Within r2SCAN, PdInSn (P42/mmc) is found to have a resistivity ρ at 300 K of 10.5 μΩ·cm.
Within PBEsol, Ti₃Mo₂Zn (P4/mmm) is found to have a resistivity ρ at 300 K of 33.5 μΩ·cm.
Within r2SCAN, Y₃Ru₂Zn (P4/mmm) is found to have a resistivity ρ at 300 K of 17.1 μΩ·cm.
CaIn (Pm3̄m) was studied in r2SCAN, where its resistivity ρ at 300 K equals 21.0 μΩ·cm.
Ta₂Mo₄C₃N₃ (P3m1) was studied in PBEsol (remark: doubtful), where its resistivity ρ at 300 K equals 31.1 μΩ·cm.
ZrTa3C4 (Cmmm) was studied in PBEsol, where its resistivity ρ at 300 K equals 17.5 μΩ·cm.
Y2Ir2Cu (Immm) was studied in PBEsol with spin–orbit coupling, where its resistivity ρ at 300 K equals 46.0 μΩ·cm.
SrAg₂Si₂ (I4/mmm) was studied in r2SCAN, where its resistivity ρ at 300 K equals 10.0 μΩ·cm.